First-principles data

With HSE06, we obtain for In substituting for Mg (In_Mg) in ordered Mg0.5Zn1.5Ga in Immm, no. 71 (1-in-6 replacement) a substitution energy of 0.92 eV.

With PET-OMat-S (machine-learned potential), we obtain for Y substituting for Ca in CaMgAl4 in F-43m (1 in 8) a substitution energy of -0.60 eV.

With SOGGA, we obtain for Zr substituting for In (Zr_In) in indium bismuthide in P4/nmm, no. 129 (1-in-16 replacement) (remark: doubtful: it includes the strain energy of another functional's geometry) a substitution energy of -0.07 eV.

With r2SCAN, we obtain for In substituting for Au (In_Au) in Cu4Au4Ge in I4/mmm, no. 139 (1-in-12 replacement) (remark: doubtful) a substitution energy of -0.03 eV.

With PET-OMat-S (machine-learned potential), we obtain for Se substituting for Nb (Se_Nb) in strontium aluminum niobate in Fm-3m, no. 225 (1-in-4 replacement) a substitution energy of 8.36 eV.

With SevenNet-l3i5 (machine-learned potential), we obtain for Sn substituting for In in HgIn2PbCl4 in C2/m (1 in 6) a substitution energy of 0.54 eV.